Calculated properties

DFT (r2SCAN) gives the (11-21) surface plane of hexagonal ThNiIn in P-62m (NiIn termination above Th and, on the other side, 2 Ni termination above 2 Th) a mean surface energy of 1.24 J/m² and a mean tensile surface stress averaged over directions of 1.6 N/m.
DFT (r2SCAN) gives the (101) surface plane of tetragonal AuSn₄ in I4₁/a (half a plane of Sn termination above Sn, Sn, Sn and Au and, on the other side, half a plane of Sn termination above Sn, Sn and Au) a mean surface energy of 0.41 J/m² and a mean tensile surface stress averaged over directions of 1.4 N/m.
DFT (r2SCAN) gives the (111) surface of C15 CaAl2 in Fd-3m (ending in half a plane of Ca over Al and, on the other side, ending in half a plane of Ca over 3 Al) a mean surface energy of 1.03 J/m² and a mean tensile surface stress averaged over directions of 1.1 N/m.
DFT (r2SCAN) predicts that the (110) surface of HfTi2Pt4Sb4 in I-42m (ending in HfPt2Sb2 over Pt and, on the other side, ending in Pt over Ti2Sb2) has a mean surface energy of 1.47 J/m² and a mean tensile surface stress averaged over directions of 1.7 N/m.
DFT (r2SCAN) gives the (311) surface plane of cubic Ca₁₉Ag₈N₇ in Fm-3m (Ca₂Ag (out of Ca₇Ag) termination above N, Ag, 5 Ca (out of Ca₇Ag) and 2 N and, on the other side, Ca₂Ag (out of Ca₇Ag) termination above N, N, Ag, 5 Ca (out of Ca₇Ag) and 2 N) a mean surface energy of 0.72 J/m² and a mean tensile surface stress averaged over directions of 0.2 N/m.
r2SCAN+rVV10 gives the (20-1) surface plane of monoclinic Cu₂CdSnTeSe₃ in Cm (Cu₂TeSe termination above CdSe₂ and, on the other side, Sn termination above CdSe₂) a mean surface energy of 0.54 J/m² and a mean tensile surface stress averaged over directions of 0.8 N/m.
r2SCAN+rVV10 predicts that the (001) surface plane of monoclinic Zn₂Sn₂Sb₃P in C2 (half a plane of Sb termination above Zn) has a mean surface energy of 0.66 J/m² and a mean tensile surface stress averaged over directions of 1.2 N/m.
DFT (r2SCAN) predicts that the (100) surface plane of tetragonal Ru₅Al₄Ge in P4/mmm (5 Ru termination above Al₄Ge and, on the other side, Al₄Ge termination above 5 Ru) has a mean surface energy of 2.77 J/m² and a mean tensile surface stress averaged over directions of 0.9 N/m.
r2SCAN+rVV10 gives the (110) surface plane of orthorhombic Ba₇Al₄Sb₉ in Pmmn (half a plane of Sb termination above Ba) a mean surface energy of 0.66 J/m² and a mean tensile surface stress averaged over directions of 0.5 N/m.